DFT results

| Formula | Space group | Method | Formation energy [eV/atom] |
|---|---|---|---|
| Sc₂ZrAs₃ | I4/mmm, tetragonal | PET-OMat-S (machine-learned potential) | -1.29 |